Computed values

pyrite ferrous disulfide [Pa3̄, No. 205] / r²SCAN shifted to the HSE06 gap / absorption coefficient at 589 nm from direct transitions: 0.00 per μm / ideal solar cell efficiency for a 0.5 μm thick absorber with direct absorption only: 8.0 %
Tl₂Ge₂O₇ [Fd3̄m, No. 227] / r²SCAN shifted to the HSE06 gap / absorption coefficient at 589 nm from direct transitions: 0.041 per μm / ideal solar cell efficiency for a 0.5 μm thick absorber with direct absorption only: 9.9 %
K₂PuSnBr₈ [P2/m, No. 10] / r²SCAN+rVV10 shifted to the HSE06 gap / absorption coefficient at 589 nm from direct transitions: 1.9 per μm / ideal solar cell efficiency for a 0.5 μm thick absorber with direct absorption only: 0.1 %